compound	space group	system	lab value	functional	calculated electronic band gap [eV]
tetragonal GaLiGe2N4	I-4	-	-	HSE	3.84
tetragonal TaTiO4	I41md	-	-	r2SCAN+U	1.26
trigonal PuMnLiO6	P-31c	-	-	HSE	2.55
CsRu2O8	R-3m	-	-	HSE	0.00
monoclinic IrAg2Na3O6	C2/m	-	-	HSE	0.17
monoclinic AgSbO4H2	P21/c	-	-	HSE	2.36
trigonal Al3In3N2Sb4	P3m1	-	-	HSE	0.00
rutile-type MnF2	-	geometry optimized at the r²SCAN+U level	band gap = 9.0 eV (rutile)	G0W0@HSE06 with spin-orbit coupling	7.23
orthorhombic Zn8CuRh2	Immm	-	-	r²SCAN	0.00
tetragonal InO	I4/mmm	ε_biax = +2% in the (001) plane, all other strains zero	-	HSE	1.25
monoclinic V2Ba2Te2O11	P21/m	r2SCAN-optimized structure	-	PBE0	5.34
hexagonal Cu2Y2Se	P-6m2	-	-	OFR2	0.00
Tl2CuMnBr5	Cmc21	-	-	HSE	2.90
orthorhombic BaKPS4	Pnma	-	-	HSE	3.30
KSb2Se4	P-1	-	-	HSE	1.61
NiMnCl4	P2/m	-	-	HSE	3.61